Task: estimate the r²SCAN result for Ca$_{6}$Pd$_{5}$In (space group Immm).
Answer: absorptive part of the interband relative permittivity at 0.5 eV 62, absorptive part of the interband relative permittivity at 0.75 eV 54, absorptive part of the interband relative permittivity at 1 eV 38, absorptive part of the interband relative permittivity at 1.25 eV 24, absorptive part of the interband relative permittivity at 1.5 eV 16 and absorptive part of the interband relative permittivity at 2 eV 7.4

Task: estimate the r2SCAN+rVV10 result for BaAu$_{2}$SnSb (space group I-4m2).
Answer: E$_{f}$ -0.60 eV/atom